Calculated properties

r²SCAN predicts that Tl2BiInS4 in Imma has a net moment of 0.00 μB/formula unit.
HSEsol gives NaYSe2 in R-3m a net moment of 0.00 μB/formula unit.
r²SCAN predicts that K3TmSb2 in Ibam (remark: 4f moments left out) has a net moment of 0.00 μB/formula unit.
WC gives Fe2CoNi2 in Imm2 (remark: another spin order may be lower) a net moment of 8.15 μB/formula unit.
r²SCAN gives NiCo in Fddd (remark: another spin order may be lower) a net moment of 2.55 μB/formula unit.
r²SCAN+rVV10 predicts that KBeBr2Cl in C2/m has a net moment of 0.00 μB/formula unit.
r²SCAN gives KNa2BiF6 in R3 a net moment of 0.00 μB/formula unit.
r²SCAN gives ReTc3 in P63/mmc a net moment of 0.00 μB/formula unit.